Computed values

With r2SCAN, we obtain for Cs2WBr6 in I4/mmm a tensile strain at maximum stress of 5 % and an ideal tensile strength along ⟨100⟩ of 0.682 GPa.